DFT results

## orthorhombic Ba1 Co1 Dy2 O5 (Pnma, no. 62)
r2SCAN+U results
minimum Co–O interatomic distance: 2.00 angstrom
minimum Dy–O interatomic distance: 2.30 angstrom
minimum Ba–O interatomic distance: 2.70 angstrom

## triclinic C₁₄H₁₄N₂O₄ (P1̄, no. 2)
r2SCAN+rVV10 results
minimum H–O interatomic distance: 1.05 angstrom
minimum C–H interatomic distance: 1.08 angstrom
minimum C–O interatomic distance: 1.22 angstrom
minimum C–N interatomic distance: 1.33 angstrom
first-neighbor distance r(C–C): 1.38 angstrom

## Mo4Co3 (P6/mmm)
DFT (r2SCAN) results
first-neighbor distance r(Mo–Mo): 2.36 angstrom
first-neighbor distance r(Co–Co): 2.37 angstrom

## trigonal Cl6 Hg1 K1 U1 (P3̄1c, no. 163)
r2SCAN+rVV10 results
minimum U–Cl interatomic distance: 2.54 angstrom
minimum K–Cl interatomic distance: 3.20 angstrom
minimum Hg–Cl interatomic distance: 3.31 angstrom

## triclinic Ba1 F12 Nb2 (P1, no. 1)
DFT (r2SCAN) results
minimum Nb–F interatomic distance: 1.85 angstrom
minimum Ba–F interatomic distance: 2.67 angstrom

## CrMnAl2 (P4mm)
DFT (r2SCAN) results
minimum Cr–Mn interatomic distance: 2.57 angstrom
minimum Cr–Al interatomic distance: 2.60 angstrom
minimum Mn–Al interatomic distance: 2.60 angstrom

## orthorhombic Cd1 Co2 F8 Mg1 (Cmmm, no. 65)
r2SCAN+U results
minimum Mg–F interatomic distance: 1.99 angstrom
minimum Co–F interatomic distance: 2.01 angstrom
minimum Cd–F interatomic distance: 2.17 angstrom

## trigonal Be8 Mo3 Os1 (P3m1, no. 156)
DFT (r2SCAN) results
first-neighbor distance r(Be–Be): 2.17 angstrom
minimum Mo–Be interatomic distance: 2.55 angstrom
minimum Os–Be interatomic distance: 2.57 angstrom